{"compound": "BaBrI", "space_group": "P3m1", "method": "rev-vdW-DF2", "volume of the conventional unit cell (Z = 1) [Å³]": 136.9, "volume per atom [Å³]": 45.62}
{"compound": "TaIr3Al2", "space_group": "P4/mmm", "method": "LDA", "volume of the unit cell [Å³]": 83.58, "number of atoms in the cell": 6, "volume per atom [Å³]": 13.93}
{"compound": "TaO", "space_group": "P4/nmm", "method": "PET-MAD-S 1.6 (machine-learned potential)", "unit cell volume (Z = 2) [Å³]": 45.39}
{"compound": "VMo2C2", "space_group": "R-3m", "method": "r2SCAN", "cell volume (hexagonal axes) [Å³]": 165.4, "number of atoms in the cell": 15}